Calculated properties

Compound & Space group & Case & measured & Method & Remark & Result \\
\hline
C$_{16}$H$_{16}$HgN$_{2}$O$_{8}$S$_{2}$ & #2 & - & - & r2SCAN+rVV10 & - & per-atom electron population of the occupied N(2p) states 1.8; occupied N 2p band centre relative to the VBM -7.73 eV; per-atom electron population of the occupied H(1s) states 0.7; occupied H 1s band centre relative to the VBM -5.66 eV; per-atom electron population of the occupied Hg(5d) states 9.9; occupied Hg 5d band centre relative to the VBM -5.67 eV \\
Ag6Mo2O7ClF3 & P3m1 & - & - & DFT (r2SCAN) & - & conduction-band Fröhlich electron–phonon coupling constant 2.60; conduction-band polaron binding energy 86 meV; electron-polaron mass m$_{pol}$ 1.4 mₑ; Fröhlich electron-phonon coupling parameter for holes 4.02; hole polaron binding energy 136 meV; polaron-renormalised hole mass 5.0 mₑ \\
Hf-Ta-Nb compound HfTa$_{2}$Nb$_{5}$ & #65 & - & - & DFT (r2SCAN) & - & volume 18 Å3/atom \\
chkalovite (Na$_{2}$BeSi$_{2}$O$_{6}$) & - & - & - & r2SCAN shifted to the HSE06 gap & - & threshold energy for direct absorption of 1 per micrometer 7.28 eV; calculated offset of the absorption onset above the band gap 0.56 eV; threshold energy for direct absorption of 10 per micrometer 8.28 eV; direct contribution to the absorption coefficient at 589 nm 0.00 per μm; η$_{max}$ of an ideal 0.5 μm thick solar cell (direct transitions only) 0.0 % \\
Ta-W-Ni compound TaWNi$_{14}$ & #123 & - & - & r2SCAN + SOC & - & magnetization due to electron spin 0.25 T \\
C13H15AlN2 & P-1 & - & - & r2SCAN+rVV10 & - & ⟨q$_{Bader}$⟩(N) -1.50 e; ⟨q$_{Bader}$⟩(H) 0.03 e; ⟨q$_{Bader}$⟩(Al) 2.42 e; ⟨q$_{Bader}$⟩(C) 0.01 e \\
SnO(SeO$_{3}$) & #46 & - & - & DFT (r2SCAN) & - & elastic stiffness C44 18.8 GPa; elastic stiffness C55 24.3 GPa; elastic stiffness C66 19.9 GPa \\
Ba$_{2}$SnTe$_{2}$S$_{2}$ & #11 & (10-1) slab, terminated by Ba over Te, from the bulk band edges & - & hybrid DFT (HSE06) & - & valence band maximum below the vacuum level 4.5 eV \\
PdCoO2 on β-Ga2O3(010) & - & - & PdCoO2 on Ga2O3 (β): Schottky barrier for electrons = 1.78 eV (single crystal, (-201) face, after 10^8 switching cycles) & r2SCAN with HSE06 band edges & this method failed its lab check & n-SBH 1.25 eV; p-SBH 2.94 eV \\
barium strontium mercury oxide (Ba$_{2}$SrHgO$_{4}$) & #10 & - & - & DFT-PBEsol & doubtful & one-third of the trace of the high-frequency dielectric tensor 4.919; mean long-wavelength refractive index 2.218 \\
lanthanum manganese iridium nitride (La$_{2}$MnIrN$_{4}$) & #65 & - & - & DFT (r2SCAN) & - & D$_{calc}$ 8.73 g/cc; energy relative to competing phases 55 meV atom⁻¹; E$_{coh}$ per atom 5.63 eV/atom; density of states at the Fermi level 0.35 per eV per atom \\
Nb$_{2}$PTe$_{2}$ & #166 & - & - & r2SCAN+rVV10 & - & unscreened plasma frequency 3.48 eV; rms Fermi velocity ⟨v_F²⟩^(1/2) 5.07 ×10⁵ m/s; λ × ρ$_{0}$ 21.9 ×10⁻¹⁶ Ω m²; minimum plasma frequency 1.26 eV; max. plasma freq. 4.17 eV; ρ$_{0λ}$ along the best axis 15.3 ×10⁻¹⁶ Ω m² \\
NiRuRh & Imm2 & - & - & DFT (r2SCAN) & - & interband ε$_{2}$ at 0.5 eV 197; interband ε$_{2}$ at 0.75 eV 136; interband ε$_{2}$ at 1 eV 107; interband ε$_{2}$ at 1.25 eV 91; interband ε$_{2}$ at 1.5 eV 72; interband ε$_{2}$ at 2 eV 38 \\
tungsten molybdenum sulfide (WMo$_{2}$S$_{6}$) & - & 2D sheet & - & WC & - & valence band maximum below the vacuum level 5.9 eV \\
CsPdRhF6 & Imma & - & CsPdRhF6 (cubic, Fd-3m): density = 5.02 g/cm³ (X-ray) & DFT (r2SCAN) & - & energy above hull (E$_{hull}$) 0.0 meV atom⁻¹; E$_{coh}$ per atom 3.74 eV/atom; D$_{calc}$ 4.98 g/cc \\
radium lead oxide (Ra$_{2}$PbO$_{4}$) & #139 & temperature: 300 K & - & DFT (r2SCAN) & - & lattice thermal conductivity (κ$_{l}$) along [100] 2.8 W m⁻¹ K⁻¹; lattice contribution to the b-axis thermal conductivity 2.8 W m⁻¹ K⁻¹; κ$_{L}$ along c 2.5 W m⁻¹ K⁻¹ \\
calcium manganese oxide (CaMnO$_{3}$) & #139 & - & - & r2SCAN+U & - & net spin moment 0.0 Bohr magnetons per atom \\
Sc-Mg-Pd compound ScMg$_{3}$Pd$_{3}$ & #160 & - & - & DFT (r2SCAN) & - & unscreened plasma frequency 4.31 eV; rms Fermi velocity ⟨v_F²⟩^(1/2) 6.13 ×10⁵ m/s; λ × ρ$_{0}$ 18.7 ×10⁻¹⁶ Ω m²; minimum plasma frequency 4.22 eV; max. plasma freq. 4.47 eV; ρ$_{0λ}$ along the best axis 16.4 ×10⁻¹⁶ Ω m² \\
ScTi9N9 & P-1 & - & - & DFT (r2SCAN) & - & mean Sc Bader volume 8.1 Å³; mean Ti Bader volume 8.9 Å³; mean N Bader volume 11.6 Å³ \\
rubidium erbium copper sulfide (RbEr$_{2}$Cu$_{3}$S$_{5}$) & #63 & - & - & DFT (r2SCAN) & - & Cu a-axis RMS displacement at 298 K 0.109 Å; rms displacement of Cu along the b axis at 298 K 0.122 Å; r.m.s. amplitude of thermal vibration of Cu along the c-axis at T = 298 K 0.177 Å; S a-axis RMS displacement at 298 K 0.085 Å; rms displacement of S along the b axis at 298 K 0.087 Å; r.m.s. amplitude of thermal vibration of S along the c-axis at T = 298 K 0.089 Å \\
beta-SbO$_{2}$ & #15 & (001) slab, film thickness 6.5 Å & - & DFT-PBEsol & - & WF 5.2 eV \\
manganese oxide (Mn$_{2}$O$_{3}$) & #148 & - & Mn2O3 (ζ, perovskite, P-1): band gap = 0.45 eV (direct) & hybrid DFT (HSE06) & - & calculated E$_{g}$ (direct) 1.38 eV \\
SrCaGa4O8 & Imm2 & - & - & hybrid DFT (HSE06) & - & calculated E$_{g}$ (direct) 4.39 eV; calculated band gap in the presence of spin-orbit coupling 4.37 eV \\
Ca-Au-Ga compound CaAu$_{3}$Ga$_{2}$ & #194 & - & - & DFT (r2SCAN) & - & mean Ca Bader volume 13.6 Å³; mean Au Bader volume 23.4 Å³; mean Ga Bader volume 16.3 Å³ \\
tetragonal scheelite BiVO$_{4}$ & - & - & - & hybrid DFT (HSE06) & - & calculated E$_{g}$ (direct) 3.37 eV \\
zinc-blende GaP & F-43m & electrons & - & r2SCAN + SOC & - & 900 K Seebeck coefficient when doped to 1e+18 carriers per cubic centimeter -694 uV/K; 900 K Seebeck coefficient when doped to 1e+19 carriers per cubic centimeter -496 uV/K; 900 K Seebeck coefficient when doped to 1e+20 carriers per cubic centimeter -304 uV/K; 900 K Seebeck coefficient when doped to 1e+21 carriers per cubic centimeter -147 uV/K \\
Ba7CaIr2O12 & R32 & (10-11) surface, ending in Ba over O, from the bulk band edges & - & hybrid DFT (HSE06) & The ionisation energy lies outside the usual range, so it may be wrong & valence band maximum below the vacuum level 3.6 eV \\
Sc-Ni-Zn compound Sc$_{2}$Ni$_{2}$Zn & - & (010) thin film, slab thickness of about 8 Å, surface indexed in the ordered cell & - & hybrid DFT (HSE06) & - & calculated energy band gap 0.0 eV \\
ordered Hf$_{0.2}$Zr$_{0.8}$ & #71 & under biaxial strain of +2% in the (010) plane, other dimensions fixed & - & PET-MAD-S 1.6 (machine-learned potential) & - & lowest optical phonon frequency at Γ (imaginary shown as negative) 72.13 1/cm \\
MgMoN2 & P63/mmc & - & - & DFT (r2SCAN) & - & V$_{zz}$ at the Mg nucleus -0.15 ×10²¹ V/m²; asymmetry parameter of the electric field gradient at Mg 0.00; modulus of the magnesium nuclear quadrupole coupling e²Qq/h 0.724 MHz; frequency of the uppermost Mg NQR line 0.217 MHz; V$_{zz}$ at the Mo nucleus -4.47 ×10²¹ V/m²; asymmetry parameter of the electric field gradient at Mo 0.00 \\
PoSeS & P21/m & - & - & r2SCAN+rVV10 & - & m$_{h}$* at 4° from [10−1] 0.54 mₑ; m$_{h}$* at 4° from [101] 0.66 mₑ; b-axis hole mass m$_{h}$,b 0.72 mₑ \\
calcium iridium cobalt silicide (CaIrCoSi$_{2}$) & #22 & atomic ordering with I-4m2 symmetry & - & optPBE-vdW & - & DOS within ~0.4 eV of E$_{F}$ 0.400 states/eV per atom \\